Computed values

SrEuSi4 (I-4m2) / r²SCAN (remark: other calculations of this phase find no net moment) / magnetic moment 6.85 μB/formula unit
hexagonal Ga2 In6 Mn1 (P6̄2m, No. 189) / LDA (remark: another spin order may be lower) / magnetic moment 3.69 μB/formula unit
Ca2TaMoO6 (P21/c) / r2SCAN+U+rVV10 / magnetic moment 0.00 μB/formula unit
triclinic As16 Ba7 S32 Sr1 (P1, No. 1) / HSEsol / magnetic moment 0.00 μB/formula unit
tetragonal Mo1 Nb1 O4 (I4₁md, No. 109) / r²SCAN / magnetic moment 0.00 μB/formula unit
orthorhombic Co1 Ir2 P3 Rh3 (Pmmm, No. 47) / r²SCAN / magnetic moment 0.00 μB/formula unit
SrRhSn4 (I4/mcm) / r2SCAN+rVV10 / magnetic moment 0.00 μB/formula unit
monoclinic Fe4 Li11 N8 (C2, No. 5) / r²SCAN (remark: the magnetic order is undecided) / magnetic moment 0.00 μB/formula unit
tetragonal As1 Cu1 O1 Th1 (P4/nmm, No. 129) / r²SCAN / magnetic moment 0.00 μB/formula unit
tetragonal Co2 Fe3 Ni1 (P4/mmm, No. 123) / PW91 / magnetic moment 12.71 μB/formula unit
tetragonal Cu3 Ga2 P4 (P4̄2m, No. 111) / r2SCAN+rVV10 / magnetic moment 0.00 μB/formula unit
hexagonal N2 Ti1 Zr1 (P6₃/mmc, No. 194) / r²SCAN / magnetic moment 0.00 μB/formula unit
orthorhombic Li1 O12 Pu3 Rb4 (Fmm2, No. 42) / r²SCAN / magnetic moment 0.00 μB/formula unit
Cs2PtC2 (P-3m1) / r2SCAN+rVV10 / magnetic moment 0.00 μB/formula unit
Ba3(PO4)2 (R-3m) / GGA-PBE / magnetic moment 0.00 μB/formula unit
rhombohedral K3 O1 (R3̄c, No. 167) / r²SCAN / magnetic moment 0.00 μB/formula unit